PET-OMat-S (machine-learned potential) run on Ga3AlPAs3 (Pmm2), +1.5% uniaxial strain along [010], other dimensions held finished: strain energy per atom = 2.012 meV per atom, uniaxial normal stress (compression negative) = 1.834 GPa
GGA-PBEsol run on Al4As3Sb (Pmm2), biaxially strained by +1% in the (001) plane finished: strain energy per atom = 1.433 meV per atom, half-trace of the in-plane stress tensor (compression negative) = 0.956 GPa
r²SCAN run on Ca2Sn3O8 (C2/m), +1% uniaxial strain along [010] finished: strain energy per atom = 0.774 meV per atom, uniaxial normal stress (compression negative) = 1.779 GPa
HSE run on Zn4OTe3 (P-43m), biaxially strained by +1.5% in the (001) plane finished: strain energy per atom = 2.536 meV per atom, half-trace of the in-plane stress tensor (compression negative) = 1.123 GPa
GGA-PBEsol run on Mo3Te4 (R-3), -2% uniaxial strain parallel to [0001] finished: strain energy per atom = 0.938 meV per atom, uniaxial normal stress (compression negative) = -0.598 GPa
r2SCAN+rVV10 run on IrGa4Al (I4/mcm), -3.6% equibiaxial strain in (001), other strain components zero finished: strain energy per atom = 34.17 meV per atom, half-trace of the in-plane stress tensor (compression negative) = -10.19 GPa
CHGNet 0.3.0 (machine-learned potential) run on M'-YTaO4 (P2/c), +2% biaxial strain in the (100) plane, other dimensions held finished: strain energy per atom = 8.223 meV per atom, half-trace of the in-plane stress tensor (compression negative) = 5.194 GPa
r²SCAN run on ilmenite-type MgSiO3, [11-20]–[0001] shear strain: +6.75% finished: strain energy per atom = 13.77 meV per atom, shearing stress = 7.420 GPa